Calculated properties

Task: estimate the r²SCAN result for Ag₂PO₄ [I4/mmm].
Answer: Cv (T = 50 K) 44.8 J/(mol K), Cv (T = 100 K) 74.9 J/(mol K), Cv (T = 200 K) 109.2 J/(mol K), Cv (T = 298 K) 129.5 J/(mol K), Cv (T = 600 K) 157.5 J/(mol K) and Cv (T = 1000 K) 168.0 J/(mol K)